Tl2SnMg2Te4 in C2/m
functional: HSE06 hybrid DFT
unit-cell volume (Z = 2): 612.1 Å³
volume per atom: 34.01 Å³

rhombohedral ordered In$_{0.6}$Ga$_{0.4}$P$_{0.4}$Sb$_{0.6}$ in R3m, no. 160
functional: r2SCAN meta-GGA
cell volume V (hexagonal axes): 867.7 Å³
number of atoms in the cell: 30

CsNi3Se2S2 in P-3m1
functional: DFT (PBE)
cell volume V (Z = 1): 207.1 Å³

YCrB4 in Cmmm
functional: OFR2
volume of the unit cell: 232.0 Å³
number of atoms in the cell: 24